Simulation summary

compound & symmetry & case & method & average surface stress (fxx + fyy)/2 (positive in tension) [N/m] \\
\hline
Zr (10-10) & P6_3/mmc & top layer Zr, then 2 Zr & r2SCAN meta-GGA & 1.4 \\
TlAgTe & Pnma & (001) surface, ending in Tl over Te & r²SCAN+rVV10 & 0.8 \\